Simulation summary

Within r2SCAN, GaNbS2 (P-6m2) is found to have an intensity reflection coefficient at 450 nm of 42 %, an intensity reflection coefficient at 550 nm of 41 %, an intensity reflection coefficient at 633 nm of 30 % and an intensity reflection coefficient at 650 nm of 31 %.
Within r2SCAN with HSE06 band edges, F on O's site in Nb2P4O15 (P21) (site 2a at 0.16 0.21 0.32) (remark: further charges may be stable) is found to have an unpaired electron count at charge +1 of 0.00 and an unpaired electron count at charge 0 of 1.
Within r2SCAN+rVV10 with HSE06 band edges, Li on Sr's site in rock-salt SrS (Fm-3m) is found to have an E_ZPL (electron capture, initial charge 0) of 2.81 eV, a dFC (electron capture, initial charge state 0) of 0.55 eV, a mean phonon energy of the q → q − 1 electron-capture transition with q = 0 of 26 meV, a lower-bound Huang-Rhys factor for capture of an electron by the defect with charge 0 of 21.3, a classical barrier for nonradiative electron capture in the 0 charge state of 2.32 eV and a peak emission energy Eem for electron capture at charge 0 (if radiative) of 2.26 eV.
Within r2SCAN, orthorhombic La2Ti2O7 (Cmc21, No. 36) is found to have a max. thickness-shear k² of 17.0 %, a max. e31,f (clamped film) of 4.03 C/m2 and a maximum thin-film energy harvesting figure of merit of 29.7 GPa.
Within r2SCAN with HSE06 band edges, a Cu monovacancy (VCu) in Cu2ZnSnSe3S (P1, No. 1) (site 1a at 0.3 0.76 0.53) is found to have an acceptor level (0/-) above Ev of 0.03 eV and an acceptor level (0/-) below Ec of 0.87 eV.
Pnma SrCaSn(101) on Fm-3m BaSe(100) was studied in r2SCAN+rVV10 with HSE06 band edges, where its valence band discontinuity ΔEv (positive if higher in SrCaSn) equals 2.32 eV and its conduction band discontinuity ΔEc (positive if higher in SrCaSn) equals 0.267 eV.
CdI2-type HfSe2 (carriers: holes) was studied in a thermal average over PBEsol's bands (fitted to HSE06's, with spin-orbit coupling), where its m*h,cond (HSE06 bands) equals 0.362 m₀.
Within r2SCAN, SrYZn10 (Pmmm, No. 47) is found to have a bulk modulus K of 77 GPa.
the GaP (110) [F-43m]/CuGaSe2 (110) [I-42d] heterojunction was studied in r2SCAN+rVV10 with dielectric-dependent hybrid r2SCAN band edges, where its valence band discontinuity ΔEv (positive if higher in GaP) equals -0.33 eV.
Cd6PdO8 (Fm-3m, No. 225) was studied in r2SCAN, where its first-neighbor distance r(Pd–O) equals 2.02 Å and its first-neighbor distance r(Cd–O) equals 2.33 Å.
the ZnSTe (Te fraction 0.375)/Zn0.8125Cd0.1875S0.5625Se0.4375 heterojunction on a (110) GaAs substrate was studied in HSE06+SOC, where its conduction band discontinuity ΔEc (positive if higher in Zn0.8125Cd0.1875S0.5625Se0.4375) equals -0.266 eV, its valence band discontinuity ΔEv (positive if higher in ZnS0.625Te0.375) equals 0.679 eV, its calculated Eg(ZnS0.625Te0.375) equals 1.987 eV and its calculated Eg(Zn0.8125Cd0.1875S0.5625Se0.4375) equals 2.400 eV.
Within HSE06, the Zr-C pair (ZrGa–CO) in beta-Ga2O3 (C2/m, No. 12) (remark: C_O–Zr_Ga(+4) has rearranged away from the named sites; C_O–Zr_Ga(+4) may not be converged) is found to have an E_bind (positive = bound) for (C(O)–Zr(Ga))^{••••} from C(O)^{•••} + Zr(Ga)^{•} of -1.02 eV.